crystal & symmetry & system & theory & phonon resistivity ρ$_{ph}$ perpendicular to c at T = 300 K [uOhm cm] & phonon-limited electrical resistivity ρ$_c$ at 300 K [uOhm cm] & electron-phonon coupling strength λ & electron mean free path λ (300 K) [nm] & expt. \\
\hline
Al & - & uniaxial [111] strain of -1.2% & GGA-PBEsol & 2.310 & 2.395 & 0.410 & 22.98 & unstrained Al (Fm-3m): resistivity 2.655 μΩ cm (293 K, 99.96% pure), resistivity 2.82 μΩ cm (bulk), electron–phonon coupling constant 0.4 \\
Nb$_2$V$_2$CN$_3$ & P3m1 & - & r²SCAN & 46.37 & 639.1 & 0.723 & 2.333 & - \\
Ni$_2$CuGa & I$\bar{4}$m2 & - & r²SCAN & 8.072 & 5.064 & 0.176 & 13.05 & - \\
Cu$_2$Si & P$\bar{6}$2m & - & r²SCAN & 15.57 & 17.73 & 0.334 & 11.30 & - \\
Ag$_2$Ni$_3$Sn$_2$ & R$\bar{3}$m & - & r²SCAN & 10.22 & 32.66 & 0.353 & 9.006 & - \\
CaPd$_5$Si & P4/mmm & - & r²SCAN & 7.674 & 7.657 & 0.113 & 29.33 & - \\